DFT results

Q: What does r²SCAN+U give for monoclinic BaV3(PO4)2F2 [#5]?
A: The magnetic moment is 0.00 μB/formula unit.

Q: What does DFT (r2SCAN) give for hexagonal KCu3Au2 [#191]?
A: The net magnetic moment is 0.00 μB/formula unit.

Q: What does r²SCAN+U give for monoclinic V2W3O14 [#11]?
A: The total magnetic moment is 0.00 μB per formula unit.

Task: estimate the DFT-PBE result for orthorhombic SmTeI [#59] (remark: 4f moments left out).
Answer: net magnetic moment 0.00 μB per formula unit